First-principles data

CaPdAuGa2 (space group P4/nmm) / PBEsol / E_f -0.68 eV/atom